Formula	Symmetry	Functional	Volume [Å³/atom]
VAu₅	Cmmm, No. 65	r2SCAN meta-GGA	17.2